First-principles data

| Compound | Symmetry | Method | Remark | Result |
|---|---|---|---|---|
| Y3Ag2Al3 | Cmcm | r2SCAN | - | unit-cell volume (32 atoms) 717.1 Å³ |
| TiSeS | P21/m | r2SCAN+rVV10 | - | unit cell volume (12 atoms) 253.2 Å³ |
| inverse perovskite La3InN | - | r2SCAN | - | cell volume 135.6 Å³; number of atoms in the cell 5 |
| Hf4TaN4 | I4/m | PBEsol | - | unit cell volume 221.4 Å³; number of atoms in the cell 18 |
| Co2VSi | Fm-3m | r2SCAN | - | volume of the unit cell 178.6 Å³; number of formula units Z 4 |
| CeNI | P4/nmm | rVV10 | - | cell volume V 150.6 Å³; number of atoms in the cell 6 |
| Hg2PdF4 | Immm | r2SCAN+rVV10 | - | volume of the conventional unit cell 241.1 Å³; number of atoms in the cell 14 |
| nickel orthosilicate | Fd-3m | r2SCAN | - | volume of the conventional unit cell (56 atoms) 520.2 Å³ |
| CdI2-type vanadium(II) bromide | P-3m1 | LDA | not the ground state | volume of the conventional unit cell 70.40 Å³; number of formula units Z 1 |
| Ta2Nb4C3 | C2/m | LDA | - | cell volume V (Z = 2) 243.2 Å³; volume per atom 13.51 Å³ |
| Se3S2 | Cc | PET-OMat-S+D3(BJ) (machine-learned potential) | - | unit cell volume (20 atoms) 619.6 Å³ |
| Ba3Ga2Ge4 | Cmcm | r2SCAN | - | unit cell volume 2004 Å³; number of formula units Z 8 |
| Sr2Hg4In2BiSb | Cm | r2SCAN | - | unit cell volume (Z = 2) 579.2 Å³ |
| Ti2AgCu | P4mm | PBEsol | - | unit cell volume 60.45 Å³; number of atoms in the cell 4; volume per atom 15.11 Å³ |
| Li2Pd3 | R-3m | r2SCAN | - | conventional cell volume (hexagonal axes) 209.6 Å³; number of atoms in the cell 15 |
| GaScO3 | R3m | LAK | - | volume of the conventional unit cell (hexagonal axes, Z = 3) 178.9 Å³ |
| Fe2GaB2 | P2/m | PBEsol | doubtful: it relaxed to a cell whose proportions differ from the given one's by over 8% | unit cell volume (Z = 1) 44.80 Å³ |
| ordered Si0.5Ge0.5O2 | C2221 | PBEsol | - | conventional cell volume 351.4 Å³; number of atoms in the cell 24; volume per atom 14.64 Å³ |
| LaHg2Tl | Fm-3m | LDA | - | unit cell volume 400.6 Å³; number of formula units Z 4 |
| α-Ti | P63/mmc | PET-OMAD-S (machine-learned potential) | - | unit-cell volume 33.42 Å³; number of atoms in the cell 2; volume per atom 16.71 Å³ |
| TaCu | R-3m | ADP (force field) | doubtful: it relaxed to a cell whose proportions differ from the given one's by over 8% | cell volume V (hexagonal axes, Z = 3) 96.19 Å³ |
| copper(III) oxide | Fdd2 | WC | - | unit cell volume (Z = 8) 381.8 Å³; volume per atom 9.545 Å³ |
| ordered AlP0.75Sb0.25 | R3m | GFN1-xTB (tight binding) | - | unit cell volume (hexagonal axes) 532.3 Å³; number of atoms in the cell 24 |
| Li2CaCu2As2 | R-3m | r2SCAN | - | conventional cell volume (hexagonal axes) 353.0 Å³; number of atoms in the cell 21 |